Formula; Symmetry; Functional; Result
LaMg3Zn; P21/m; DFT-r2SCAN; ρλ along the worst axis 28.5 ×10⁻¹⁶ Ω m²
orthorhombic Pb4GaTaO8; Cmmm; DFT-r2SCAN; ΔH_f -1.82 eV atom⁻¹
trigonal LaTiSbO6; P-31c; DFT-r2SCAN; "5s-projected electron count per Sb site in the occupied bands 0.7; band center ε_5s − E_VBM of occupied Sb states -6.98 eV; 5p-projected electron count per Sb site in the occupied bands 1.0; band center ε_5p − E_VBM of occupied Sb states -4.00 eV; 2p-projected electron count per O site in the occupied bands 4.9; band center ε_2p − E_VBM of occupied O states -1.70 eV"
La7SiBi2N2; I4/mmm; r²SCAN+rVV10; "single-crystal elastic constant C11 126 GPa; single-crystal elastic constant C12 31.3 GPa; single-crystal elastic constant C13 36.8 GPa; single-crystal elastic constant C33 128 GPa; single-crystal elastic constant C44 24.8 GPa; single-crystal elastic constant C66 35.8 GPa"
trigonal La6Ag2Zn; P-3m1; DFT-r2SCAN; "G 15.1 GPa; Young's modulus E 40.3 GPa; Poisson's ratio 0.33; calculated density 6.74 g/cc; K 40.0 GPa; universal anisotropy 0.38"
YPtPdIn; P63mc; vdW-DF-C09; mean density of states in a window of roughly ±0.4 eV centred on E_F 0.530 states/eV per atom
monoclinic Na3NbO4; C2/c; r²SCAN+rVV10; ΔH_f -2.47 eV atom⁻¹
YPt2In; P63/mmc; PBEsol + SOC; phonon energy at 50% accumulation of the 77 K electrical resistivity 10 meV
monoclinic LaAg3Si2; C2/m; DFT-r2SCAN; average volume per atom 19.7 Å^3/atom
WCrSi4; C2/m; DFT-r2SCAN; "G 196 GPa; Young's modulus E 454 GPa; Poisson's ratio 0.16; calculated density 7.66 g/cc; K 220 GPa; universal anisotropy 0.15"
Cu(111) on TaSi2(11−21) (C40 structure); -; r²SCAN+rVV10; "separation work 3.26 J m⁻²; min(W_sep, 2γ_metal) 3.26 J m⁻²; equilibrium contact angle 41 °; interlayer distance at the interface 1.85 Å"
Ni5AuTe8; F-43m; DFT-r2SCAN; "single-crystal elastic constant C11 108 GPa; single-crystal elastic constant C12 64.9 GPa; single-crystal elastic constant C44 28.2 GPa"